{"formula": "hexagonal In2PbC", "sg": "No. 194", "xc": "PET-OMAD-S (machine-learned potential)", "cell volume V (8 atoms) [Å³]": 165.1}